beta-SrCN2, nickel-for-strontium substitution / r2SCAN with HSE06 band edges / transition level above valence band (+1/0): 0.59 eV / transition level below conduction band (+1/0): 3.79 eV / transition level above valence band (0/-1): 2.82 eV / transition level below conduction band (0/-1): 1.56 eV / transition level above valence band (-1/-2): 3.60 eV / transition level below conduction band (-1/-2): 0.78 eV